First-principles data

formula & symmetry & functional & remark & result \\
\hline
glassy Na/B-doped SiO$_{2}$ (11 cation % Na and 8 cation % B) & - & r2SCAN+rVV10 & a learned potential made the glass & density 2.249 g/cm3; Young modulus 56.829 GPa; mean coordination of the cations 4.065; mean bond length 1.725 Å; energy of formation from the elements -2.892 eV/atom \\
glassy Ti-Nb-Bi-Te-O (cation ratio Ti:Nb:Bi:Te = 40:11:8:41) & - & r2SCAN+rVV10 & a learned potential made the glass & density 5.05 g/cm3 \\
rhombohedral K1 N2 Ta1 & R$\bar{3}$m & DFT (r2SCAN) & - & density 7.53 g/cm3; E$_{hull}$ (compound itself excluded from the hull) 102 meV/atom; cohesive energy per atom 5.61 eV/atom \\
rhombohedral Mg1 Sb2 Te4 & R$\bar{3}$m & r2SCAN+rVV10 & - & density 5.92 g/cm3; E$_{hull}$ (compound itself excluded from the hull) 14 meV/atom; cohesive energy per atom 2.86 eV/atom \\